| Crystal | Symmetry | Functional | Remark | Magnetic moment [μB per formula unit] |
|---|---|---|---|---|
| ZnMnS₂ | P3̄m1 | GGA-PBE | not the ground state | 4.99 |
| double perovskite WMgCa₂O₆ | - | r²SCAN | - | 0.00 |